## strontium tin selenide (SrSnSe2) [Cm], free carriers (electrons)
r²SCAN+SOC results
remark: The undoped crystal's own electrons and holes change the coefficient by 10 μV/K or more up to 10¹⁸ per cm³ at 600 K and up to 10¹⁹ at 900 K, and the second set's often at heavier doping and lower temperature too. Those values hang on the gap, and on giving electrons and holes the same relaxation time. r2SCAN usually makes a gap too narrow. HSE06 gives these bands a gap of 0.62 eV
maximum S²σ/τ at 300 K: 5.4 ×10¹⁰ W/(m K² s)
maximum S²σ/τ at 600 K: 24 ×10¹⁰ W/(m K² s)
maximum S²σ/τ at 900 K: 54 ×10¹⁰ W/(m K² s)

## YCrO4F [C2/m], positive charge carriers (holes)
HSE06+SOC results
remark: The holes are so heavy that they may hop rather than move in bands, which the calculation assumes
maximum S²σ/τ at 300 K: 12 ×10¹⁰ W/(m K² s)
maximum S²σ/τ at 600 K: 14 ×10¹⁰ W/(m K² s)
maximum S²σ/τ at 900 K: 14 ×10¹⁰ W/(m K² s)

## indium aluminum arsenide (InAl3As4) [P-43m], free carriers (electrons)
r²SCAN+SOC results
maximum PF/τ at 300 K with a Seebeck coefficient of at least 100 μV/K in magnitude: 11 ×10¹⁰ W/(m K² s)
maximum PF/τ at 600 K with a Seebeck coefficient of at least 100 μV/K in magnitude: 39 ×10¹⁰ W/(m K² s)

## HgZnO2 [R-3m], electrons
HSE06+SOC results
maximum S²σ/τ at 300 K: 17 ×10¹⁰ W/(m K² s)
maximum S²σ/τ at 600 K: 49 ×10¹⁰ W/(m K² s)
maximum S²σ/τ at 900 K: 86 ×10¹⁰ W/(m K² s)